DFT-PBEsol run on tetragonal NpMn2Si2 (#139) finished: density of states within about 0.2 eV of the Fermi level = 1.750 states/eV per atom, spin polarisation near the Fermi level = 72.84 %, largest spin moment on one atom = 3.123 μB
r2SCAN + SOC run on AgTi2(PO4)3 (R-3c), holes finished: Seebeck coefficient at 300 K (doping 1e+18 per cm³) = 680 μV/K, Seebeck coefficient at 300 K (doping 1e+19 per cm³) = 482 μV/K, Seebeck coefficient at 300 K (doping 1e+20 per cm³) = 291 μV/K, Seebeck coefficient at 300 K (doping 1e+21 per cm³) = 134 μV/K
DFT-r2SCAN run on monoclinic La2NiPN (#11) finished: permittivity at 633 nm (ε1) = 7.4, permittivity at 633 nm (ε2) = 11
r2SCAN + SOC run on hexagonal ordered Sr0.5Ca0.5P (#189), hole transport (remark: The undoped crystal's own electrons and holes change the coefficient by 10 μV/K or more up to 10¹⁹ per cm³ at 900 K, and the second set's often at heavier doping and lower temperature too. Those values hang on the gap, and on giving electrons and holes the same relaxation time. r2SCAN usually makes a gap too narrow. HSE06 gives these bands a gap of 1.11 eV) finished: Seebeck coefficient at 300 K (doping 1e+18 per cm³) = 472 μV/K, Seebeck coefficient at 300 K (doping 1e+19 per cm³) = 280 μV/K, Seebeck coefficient at 300 K (doping 1e+20 per cm³) = 118 μV/K, Seebeck coefficient at 300 K (doping 1e+21 per cm³) = 33 μV/K